Computed values

| Formula | Symmetry | System | Method | Remark | Result |
|---|---|---|---|---|---|
| V$_3$O$_2$Te$_4$ | C2/m | - | r2SCAN+rVV10 | - | ΔE$_f$ -1.10 eV per atom |
| CaV$_2$O$_5$ | Pmmn | - | r2SCAN+U | - | electron effective mass along [100] 1.4 m_e; electron effective mass along c 28 m_e |
| FrAuCu$_2$S$_2$ | C2/m | - | BEEF-vdW | - | electron effective mass 0.45 m_e |
| FeGa$_4$Al | I4/mcm | - | DFT-r2SCAN | - | real part of the dielectric constant at a wavelength of 633 nm 2.1; imaginary part of the dielectric function at 633 nm 35 |
| SmBi$_2$O$_4$Br | P4/mmm | - | DFT-r2SCAN | 4f levels left out | pressure derivative of the band gap -40.5 meV/GPa; theoretical volume deformation potential of the band gap a$_V$ 2.61 eV; theoretical rate of change of the minimum vertical gap with the natural logarithm of volume 2.03 eV; modulus of hydrostatic compression 64.5 GPa |
| YBS$_3$ | P2$_1$/c | at 600 K | DFT-r2SCAN | - | lattice thermal conductivity 1.3 W m-1 K-1; κ$_{lat}$ without phonon-isotope scattering 1.3 W m-1 K-1; lattice thermal conductivity of a polycrystal with 100 nm grains 1.1 W m-1 K-1; phononic thermal diffusivity 0.63 mm²/s; constant-volume volumetric heat capacity ρc_v 2.00 MJ/(m³ K); heat-capacity-weighted anharmonic phonon linewidth as a percentage of frequency 3.9 |
| InAlW$_2$O$_8$ | P-3m1 | - | r2SCAN+U | - | ΔE$_f$ -2.26 eV per atom |
| Ba$_2$ReF$_8$ | C2/m | - | DFT-r2SCAN | - | absolute local spin moment on Re including SOC 1.42 μ_B |
| Sr$_2$Mg$_2$Zn$_3$ | C2/m | - | DFT-r2SCAN | - | d$_{NN}$(Zn–Zn) 2.62 Å; nearest-neighbour Mg–Zn distance 2.71 Å; nearest-neighbour Sr–Zn distance 3.28 Å |
| (010) ordered Sn$_{0.25}$Ge$_{0.75}$ surface | Imm2 | 13.7 Å film, hydrogen-capped | DFT-HSE06 | doubtful | E$_{vac}$ − E$_{CBM}$ 4.24 eV |
| TaAs(001)/NbAs(001), coincidence cell 2 | - | - | r2SCAN+rVV10 | - | minimum atom–atom distance between film and substrate 2.76 Å |
| φ-AgIn$_2$ | - | - | DFT-r2SCAN | - | elastic modulus c$_{11}$ 85.4 GPa; elastic modulus c$_{12}$ 52.7 GPa; elastic modulus c$_{13}$ 46.1 GPa; elastic modulus c$_{33}$ 86.0 GPa; elastic modulus c$_{44}$ 11.6 GPa; elastic modulus c$_{66}$ 18.2 GPa |